| crystal | space group | method | result |
|---|---|---|---|
| Au4Sc | I4/m, no. 87 | DFT (r2SCAN) | unit cell volume 177.1 Å³; number of formula units Z 2; volume per atom 17.71 Å³ |
| Cu2HgPbSe4 | I-42m, no. 121 | DFT-LDA | unit cell volume (16 atoms) 387.2 Å³ |
| Mo4Ta | I4/m, no. 87 | r²SCAN+SOC | unit cell volume (10 atoms) 160.4 Å³ |
| Au2Co2Se5 | Pm, no. 6 | r²SCAN+rVV10 | unit cell volume (72 atoms) 1347 Å³ |